Simulation summary

When Y$_2$Ir$_3$Ge$_5$ [P4/mnc] is calculated with r2SCAN meta-GGA, the cell volume V is 701.2 Å³ and the number of formula units Z is 4.